[DFT (PBEsol)] ordered Hg0.5Zn0.5Se(11-20) slab [P3m1], 6.2 Å thick layer: surface IP = 5.71 eV